| Formula | Symmetry | Case | Functional | Remark | Result | measured |
|---|---|---|---|---|---|---|
| Cu3Al | Imm2 | - | r²SCAN | without LO-TO splitting | highest Γ-point phonon frequency 318 1/cm | - |
| GdScH2Cl4 | P-6m2 | - | r2SCAN+rVV10 | - | ΔE_f -1.96 eV per atom | - |
| BaPdPtBi2 | P2_1/m | - | r2SCAN+rVV10 | - | λ_dip (reflectance) 510 nm; minimum reflectance of the dip 32 % | - |
| lithium chloride | P4_2/mnm | - | PBE0 | - | ΔE_f -1.97 eV per atom | LiCl (Fm-3m): formation enthalpy -97.7 kcal/mol (single crystal, 298 K) |
| RbBeAs | C2/m | - | r2SCAN+rVV10 | - | density of states effective mass for electrons 0.88 m₀; N_c at room temperature 2.1e+19 per cm³; gap to the next-higher conduction band 0.29 eV; hole effective mass m_h* 0.44 m₀; density-of-states mass m_d* for holes 3.5 m₀; effective density of states in the valence band at room temperature 1.6e+20 per cm³ | - |
| trigonal CaMg2As2(0001) covered by orthorhombic Ca2Ge(100) | - | - | r2SCAN+rVV10 | - | work of interfacial separation 0.969 J/m²; minimum atom–atom distance between film and substrate 2.58 Å; dipole potential step across the interface -0.283 eV | - |
| Ca3IrO5 | Pmma | - | r²SCAN | - | ferromagnetic stabilization energy relative to the lowest competing magnetic order -6 meV per magnetic atom | - |
| RuAl3 | Cmcm | - | r²SCAN | - | ΔE_f -0.52 eV per atom | - |
| Sr2GaGeN | P2_1/m | holes | HSE06 + SOC | - | (S²σ/τ)_max at room temperature subject to abs(S) ≥ 100 μV/K 8.6 ×10¹⁰ W/(m K² s) | - |
| YPd2Al | P6_3/mmc | under +3.38% shear between [11-20] and [1-100] | HSE06 | - | lowest q = 0 optical phonon frequency ν_opt (minus sign if imaginary) 72.65 1/cm | - |
| Sc2NS | R-3m | - | r²SCAN | - | net magnetic moment μ 0.00 μB/atom | - |
| Sc3Co2IrSn3 | P-62m | - | r²SCAN | - | logarithmic volume derivative of the magnetic moment 1.53; bulk modulus (K) 106 GPa | - |
| Sr2HfZrO6 | Fm-3m | electrons | r2SCAN + SOC | - | Seebeck coefficient at room temperature and a carrier concentration of 1e+18 cm⁻³ -495 μV/K; Seebeck coefficient at room temperature and a carrier concentration of 1e+19 cm⁻³ -301 μV/K; Seebeck coefficient at room temperature and a carrier concentration of 1e+20 cm⁻³ -134 μV/K; Seebeck coefficient at room temperature and a carrier concentration of 1e+21 cm⁻³ -46 μV/K | - |
| HgI2Cl8 | C2/c | - | r2SCAN+rVV10 | - | I–Cl nearest-neighbor distance 2.38 Å; Hg–Cl nearest-neighbor distance 2.44 Å | - |
| TaV5Cr6 | Cmmm | - | r²SCAN | - | ΔE_f 0.05 eV per atom | - |
| KYb(CO3)2 | C2/c | - | r²SCAN | - | shear modulus G 27.5 GPa; Young's modulus E 72.1 GPa; Poisson's coefficient ν 0.31; theoretical density 4.35 g/cm^3; bulk modulus (K) 59.6 GPa; universal elastic anisotropy index 3.6 | - |
| Ca2MgPt2Al3 | Cm | - | r²SCAN | - | elastic modulus c44 66.6 GPa; elastic modulus c55 29.3 GPa; elastic modulus c66 34.4 GPa; elastic modulus c15 -1.4 GPa; elastic modulus c25 0.9 GPa; elastic modulus c35 0.1 GPa | - |
| LiCuF5 | C2/c | - | r²SCAN | - | splitting between the top valence band and the next same-spin band 0.44 eV | - |
| HfCoGe | P-62m | - | r²SCAN | - | bulk modulus K 164 GPa | - |
| CuCd2AlTe4 | I-4 | temperature: 300 | r2SCAN+rVV10 | - | phonon thermal conductivity along the c axis at room temperature from r2SCAN Boltzmann transport calculations 4.27 W/m·K | - |
| SrCuMnGe2 | C2 | - | GGA-PBEsol | not the ground state | calculated VBM–CBM gap 0.00 eV | - |
| Eu(BH4)3 | Fm-3c | - | r²SCAN | - | ΔE_f -0.23 eV per atom | - |
| Ta4VMn5 | P4/mmm | - | r²SCAN | - | abs(m_spin) on V (SOC) 1.88 Bohr magnetons; total m_s (with SOC) 1.61 μB per formula unit | - |
| PtAu2F8 | P-1 | 300 K | r2SCAN+rVV10 | - | frequency at 50% cumulative lattice thermal conductivity 38 1/cm; frequency at 90% cumulative lattice thermal conductivity 127 1/cm | - |